Crystal	Space group	System	Method	Remark	Result
tetragonal CaPt2B2C	I4/mmm, tetragonal	-	r²SCAN	-	electrons per atom (filled shells, Pt 5d) 8.9; band centre from the Fermi level (filled shells, Pt 5d) -4.36 eV; electrons per atom (filled shells, B 2p) 2.6; band centre from the Fermi level (filled shells, B 2p) -5.55 eV; electrons per atom (filled shells, C 2p) 3.6; band centre from the Fermi level (filled shells, C 2p) -4.00 eV
tetragonal Nb2CoPt	P4/mmm, tetragonal	-	r²SCAN	-	plasma frequency 5.73 eV; rms Fermi velocity 4.83 ×10⁵ m/s; resistivity times mean free path 8.00 ×10⁻¹⁶ Ω m²; lowest plasma frequency 5.04 eV; highest plasma frequency 6.04 eV; resistivity times mean free path along best axis 6.82 ×10⁻¹⁶ Ω m²
monoclinic MgBiSe2Br	C2/m, monoclinic	-	PBEsol	-	volume 25.8 Å³ per atom
Li3VO4·6H2O	R3	holes	r2SCAN+SOC	The holes are so heavy that they may hop rather than move in bands, which the calculation assumes	highest power factor over relaxation time (300 K) 4.8 ×10¹⁰ W/(m K² s); highest power factor over relaxation time (600 K) 4.0 ×10¹⁰ W/(m K² s); highest power factor over relaxation time (900 K) 3.1 ×10¹⁰ W/(m K² s)
trigonal Ba3Bi2MgO9	P-3m1, trigonal	-	r²SCAN	-	states at the Fermi level per eV per atom of its element (Ba 5d) 0.001; states at the Fermi level per eV per atom of its element (Bi 6s) 0.00; states at the Fermi level per eV per atom of its element (Bi 6p) 0.00; states at the Fermi level per eV per atom of its element (O 2p) 0.031
Pm-3m ScPd3(100) on Fm-3m KBr(100)	-	-	r2SCAN+rVV10	this method failed a lab check: work of separation	work of separation 0.592 J/m²
Fe2IrPt	I4/mmm	-	r²SCAN	-	elastic constant (C11) 322 GPa; elastic constant (C12) 174 GPa; elastic constant (C13) 197 GPa; elastic constant (C33) 332 GPa; elastic constant (C44) 144 GPa; elastic constant (C66) 167 GPa
dysprosium aluminate perovskite	-	hole transport	HSE06	-	highest power factor over relaxation time (300 K) 21 ×10¹⁰ W/(m K² s); highest power factor over relaxation time (600 K) 36 ×10¹⁰ W/(m K² s); highest power factor over relaxation time (900 K) 39 ×10¹⁰ W/(m K² s)